DFT results

With HSE06, we obtain for Bi3MnSe6 (P21/m, #11) a calculated band gap in one spin channel of 1.19 eV.
With HSE06, we obtain for CaNi2O(PO4)2 (Pnma, #62) a calculated band gap in one spin channel of 3.63 eV.
Calculations on Li4PaPu3S8 (R-3m) with HSE06 yield a calculated band gap in one spin channel of 3.58 eV.
Calculations on LaAg2CuF8 (P-1, #2) with HSE06 yield a calculated band gap in one spin channel of 4.55 eV.
With HSE06, we obtain for GaCr4S8 (F-43m, #216) a calculated band gap in one spin channel of 1.64 eV.
Calculations on Ag6(PF6)F6 (R-3, #148) with HSE06 yield a calculated band gap in one spin channel of 3.23 eV.